Simulation summary

We ran r2SCAN on CaMg2B30C6N24 (space group P-3) and found that its density is 2.28 g/cc, its E$_{compound}$ − E$_{competing}$ phases is 85 meV per atom and its cohesive energy per atom is 6.62 eV/atom.
We ran r2SCAN on the (130) surface of MgNi2V2O8 (space group Cmce) and found that its E$_{vac}$ − E$_{VBM}$ is 6.97 eV.
When p-type conduction in CSc$_{3}$Tl (space group Pm$\bar{3}$m, cubic) is calculated with HSE06 + SOC, the S at carrier concentration 1e+18 cm⁻³ and T = 900 K is 10 μV/K, the S at carrier concentration 1e+19 cm⁻³ and T = 900 K is 14 μV/K, the S at carrier concentration 1e+20 cm⁻³ and T = 900 K is 48 μV/K and the S at carrier concentration 1e+21 cm⁻³ and T = 900 K is 100 μV/K.
We ran BLYP on BaHfS$_{4}$Sr (space group Cmmm, orthorhombic) (under biaxial strain of +0.5% in the (001) plane) (remark: doubtful) and found that its electron effective mass m* is 0.26 m_0.
When Sc3CoCu2 (space group P4/mmm) is calculated with r2SCAN, the magnetic moment per atom is 0.00 μB/atom.
When NaPaTe$_{2}$ (space group R$\bar{3}$m, rhombohedral) is calculated with r2SCAN+rVV10, the maximum spin moment within an atomic sphere is 1.47 μ_B.
We ran r2SCAN+rVV10 on C14H10Cl2O2 (space group P-1) and found that its energy separation between the two highest valence bands is 0.09 eV.
When lanthanum bromide (10$\bar{1}$0) on aluminum phosphide (111)A is calculated with r2SCAN+rVV10, the work of interfacial separation is 0.48 J/m^2, the d$_{min}$ (film–substrate) is 2.48 Å and the interface dipole potential step ΔV is -0.41 eV.
When Cl$_{4}$I$_{2}$NpTl$_{2}$ (space group C2/m, monoclinic) is calculated with r2SCAN+rVV10, the magnetisation μ$_{0M}$ is 0.12 T.
When C$_{12}$H$_{12}$Cl$_{2}$CoN$_{2}$ (space group P$\bar{1}$, triclinic) is calculated with HSE06, the computed direct gap E$_{g}$^dir is 4.12 eV.
When Cu$_{4}$MgZr (space group F$\bar{4}$3m, cubic) is calculated with PET-OMat-S (machine-learned potential), the softest optical mode frequency at q = 0 (negative if unstable) is 103.8 cm⁻¹.
We ran r2SCANh on Cu$_{3}$O$_{4}$Si (space group C2, monoclinic) and found that its computed direct gap E$_{g}$^dir is 0.86 eV, its density is 5.36 g/cc and its E$_{compound}$ − E$_{competing}$ phases is 141 meV per atom.
We ran r2SCAN and r2SCAN+rVV10 on HgSnS (space group P3m1) and found that its electronic contribution to the dielectric constant is 9.81, its ionic permittivity is 2.78, its real part of the refractive index is 3.13, its birefringence is 0.042, its sub-gap reflectivity R is 0.266 and its electronic polarisability is 15.4 Å³ per formula unit.
When C$_{7}$NbSc$_{12}$ (space group R$\bar{3}$, rhombohedral) is calculated with r2SCAN, the shear modulus G is 78.9 GPa, the Young's modulus is 190 GPa, the Poisson ratio (ν) is 0.20, the density is 3.60 g/cc, the modulus of hydrostatic compression is 106 GPa and the universal anisotropy index (5G_V/G$_{R}$ + K$_{V}$/K$_{R}$ − 6) is 0.03.
We ran r2SCAN+rVV10 on CeLaRb$_{2}$S$_{4}$ (space group P2/m, monoclinic) and found that its magnetic moment per atom is 0.12 μB/atom.
When NO$_{4}$ScZr$_{2}$ (space group Cmcm, orthorhombic) is calculated with r2SCAN, the density is 4.55 g/cc, the E$_{compound}$ − E$_{competing}$ phases is 29 meV per atom and the cohesive energy per atom is 7.26 eV/atom.
We ran r2SCAN on the (0001) C$_{4}$Si$_{3}$Ti surface (space group P3m1, trigonal) (remark: may be polar) and found that its surface formation energy is 3.08 J/m^2.
We ran r2SCAN+rVV10 on C6H4CuN5 (space group P-1) and found that its exfoliation energy is 14.5 meV/Å^2, its E$_{exfol}$/atom is 23 meV per atom, its ionisation energy of the monolayer is 4.10 eV, its χ (monolayer) is 2.19 eV and its monolayer thickness between outermost atomic centers is 6.31 Å.
When CuSn$_{2}$Zr (space group P4/nmm, tetragonal) is calculated with PBEsol + SOC, the plasma frequency is 4.2 eV, the RMS Fermi speed is 0.51 ×10⁶ m/s, the N(E$_{F}$) for both spins is 0.51 per eV per atom, the electron-phonon coupling strength is 0.46, the transport electron-phonon coupling constant is 0.46 and the phonon energy at which the cumulative transport electron-phonon coupling reaches half its total is 13 meV.
When HgPr (space group Pm$\bar{3}$m, cubic) is calculated with r2SCAN, the Pr root mean square displacement (1D RMSD) at 298 K is 0.122 Å and the Hg root mean square displacement (1D RMSD) at 298 K is 0.145 Å.
We ran r2SCAN+rVV10 on Cs3Pu2Br9 (space group P-3m1) and found that its shortest Pu–Br bond length is 2.76 Å and its shortest Cs–Br bond length is 3.88 Å.
We ran r2SCAN+rVV10 and r2SCAN on Au$_{3}$RbSe$_{2}$ (space group P$\bar{3}$m1, trigonal) and found that its frequency of the strongest IR mode is 199 cm⁻¹, its band strength A of the most intense IR absorption is 99.6 km/mol, its combined IR intensity of all vibrational modes is 202 km/mol and its maximum polar-mode LO frequency ω$_{LO}$ is 248 cm⁻¹.
When O$_{9}$P$_{2}$Pb$_{4}$ (space group P2$_{1}$/c, monoclinic) is calculated with r2SCAN, the number of electrons in occupied 2p states per O atom is 5.0 and the DOS-weighted average of E − E$_{VBM}$ over occupied O 2p states is -2.81 eV.
We ran r2SCAN with HSE06 band edges on C on N's site in Sr2NbN3 (space group C2/c) (site 4e at 0 0.59 0.25) and found that its zero-phonon line for electron capture in charge state 0 is 2.44 eV, its reorganization energy for electron capture by the q = 0 defect is 0.36 eV, its average phonon energy for electron capture in charge state 0 is 68 meV, its Huang–Rhys factor S (lower bound, electron capture, q = 0) is 5.3, its classical activation energy for non-radiative electron capture by a centre of charge 0 is 3.04 eV and its emission peak energy for radiative electron capture in charge state 0 is 2.09 eV.